Calculated properties

CoPd [R-3m] was studied in PBE, where its conventional cell volume (hexagonal axes, Z = 3) equals 80.19 Å³. Within r2SCAN, Sn$_6$As$_4$OS [Pm, no. 6] is found to have a unit cell volume of 291.1 Å³, a number of formula units Z of 1 and a volume per atom of 24.26 Å³. TiZn$_2$ [Fd-3m, no. 227] was studied in r2SCAN, where its unit cell volume (24 atoms) equals 354.5 Å³. Within EAM (force field), Cu3Au-type PtCu$_3$ is found to have a cell volume V of 47.19 Å³ and a number of formula units Z of 1. Li$_2$CO$_3$ [C2/m, no. 12] was studied in r²SCAN+rVV10, where its unit-cell volume (24 atoms) equals 237.6 Å³. Na$_2$Cu$_2$PuS$_4$ [C2/m, no. 12] was studied in r2SCAN, where its volume of the unit cell (18 atoms) equals 358.0 Å³ and its volume per atom equals 19.89 Å³. Within r2SCAN, Ag$_5$Au$_3$Si$_2$ [Cmcm, no. 63] is found to have a conventional cell volume (80 atoms) of 1456 Å³. Ca$_2$Sc$_3$Se$_6$ [C2/m, no. 12] was studied in PBEsol, where its volume of the unit cell equals 516.5 Å³ and its number of atoms in the cell equals 22. Ag$_2$CrInO$_4$ [C2/m, no. 12] was studied in PET-OMat-S (machine-learned potential) (remark: not the ground state), where its conventional cell volume (16 atoms) equals 223.4 Å³. Sc2MnRh [Fm-3m] was studied in r2SCAN, where its unit cell volume equals 288.2 Å³ and its number of atoms in the cell equals 16. LaMoO$_3$ [R-3c, no. 167] was studied in r²SCAN+U, where its unit-cell volume (hexagonal axes, Z = 6) equals 402.0 Å³. Within PBEsol, HfAsBi [P4/nmm, no. 129] is found to have a cell volume V of 139.5 Å³ and a number of atoms in the cell of 6.